First-principles data

At the r2SCAN+rVV10 level, KBa<sub>2</sub>SbO (Cmcm, #63) shows a formation energy of -1.75 eV atom⁻¹.

According to DFT (PBEsol), K5PS4Cl2 (Amm2) has a m<sub>e</sub>* of 1.39 mₑ.

According to DFT (PBE), a (11-20) film of HfZr (about 10 Å thick, with Ga for the outermost Hf) has a mean NN distance of 2.971 angstrom, a vertical distance between the top and bottom atoms of 7.619 angstrom and a d<sub>NN</sub> between a substituted site and the rest of the film of 2.914 angstrom.

At the DFT (PBE) level, Mg<sub>2</sub>TiB<sub>4</sub>O (R-3m, #166) shows a K<sub>0</sub> of 175 GPa.